Simulation summary

Within r2SCAN, CaGaP(010) in Cmcm is found to have a surface energy of 0.6 J/m2. non-crystalline Zn0.52Ge0.29In0.19O1.385 was studied in r2SCAN+rVV10 (remark: a learned potential made the glass), where its density equals 5.477 g/cm³, its modulus of elasticity equals 91.530 GPa, its mean cation coordination number equals 4.616, its mean nearest-neighbour bond distance equals 1.979 Å and its formation energy per atom (E_form) equals -1.686 eV/atom.